compound  space group  functional  result
Fe4HfSc  No. 216  DFT-r2SCAN  unit-cell volume (24 atoms) 347.8 Å³; volume per atom 14.49 Å³
Al6Ga2P7Sb  Cm  GFN1-xTB (tight binding)  unit-cell volume 705.7 Å³; number of formula units Z 2